| Compound | Space group | Theory | Wavelength of the reflectance dip [nm] | Reflectivity at the bottom of the spectral dip [%] |
|---|---|---|---|---|
| Sc4RhGa12 | Im-3m | DFT-r2SCAN | 410 | 53 |
| PuICl | P3m1 | r2SCAN+rVV10 | 540 | 10 |
| Ir5Sc2Ge | Pbam | DFT-r2SCAN | 690 | 50 |
| HgYbF4 | P4/mmm | DFT-r2SCAN | 520 | 3 |
| AlCuNiHf | P-3m1 | DFT-r2SCAN | 650 | 44 |
| Zn2Au5Sr4 | P2/m | DFT-r2SCAN | 480 | 48 |
| L21 InZrPd2 | - | DFT-r2SCAN | 440 | 36 |
| Y2LaSrS4 | P2/m | DFT-r2SCAN | 410 | 3 |
| AlAgTa | P2_1/m | DFT-r2SCAN | 740 | 50 |
| Ni4CaSrGe2 | P-6m2 | DFT-r2SCAN | 540 | 42 |
| Zn2PtBa2 | C2/m | DFT-r2SCAN | 400 | 36 |
| Au2Rb4Cs2O | I4/mmm | DFT-r2SCAN | 620 | 0.0 |
| Au3Cu2Ti | P4/mmm | DFT-r2SCAN | 460 | 54 |
| PdNi3LaB | P6/mmm | DFT-r2SCAN | 700 | 51 |
| Ga2CuMg3Y3 | P-62m | DFT-r2SCAN | 610 | 57 |
| AuCuY | Cmcm | DFT-r2SCAN | 580 | 41 |
| Ca2ZnGe3 | Pmm2 | DFT-r2SCAN | 660 | 34 |
| SrCa3Ni | Pm-3m | DFT-r2SCAN | 550 | 53 |
| AlZn2Ca | Cmcm | DFT-r2SCAN | 530 | 58 |
| Al2Fe3Si | P6_3/mmc | DFT-r2SCAN | 610 | 50 |
| SrZn2Bi2 | I4/mmm | r2SCAN+rVV10 | 660 | 50 |
| SrMgAuGa2 | Imm2 | DFT-r2SCAN | 690 | 50 |
| AuCu4Nd | F-43m | DFT-r2SCAN | 740 | 34 |
| Er4RhIn | F-43m | DFT-r2SCAN | 600 | 45 |
| Ir3Ga4 | R-3m | DFT-r2SCAN | 650 | 45 |
| Sn4Ag4Sr3 | Immm | DFT-r2SCAN | 400 | 36 |
| AgGeTeS | Cm | r2SCAN+rVV10 | 570 | 31 |
| SrAuBi3 | Pmn21 | r2SCAN+rVV10 | 410 | 48 |
| Al3NiCa3Ge2 | P-62m | DFT-r2SCAN | 720 | 48 |
| GaCu2Ba | Pmmn | DFT-r2SCAN | 410 | 29 |
| Zn3La4Si | P4/mmm | DFT-r2SCAN | 700 | 57 |
| CuTi3S6 | R-3 | DFT-r2SCAN | 420 | 29 |